Simulation summary

r2SCAN gives ErAu3Al7 (R-3c) (remark: without LO-TO splitting) a highest optical phonon frequency at Γ of 371 cm⁻¹.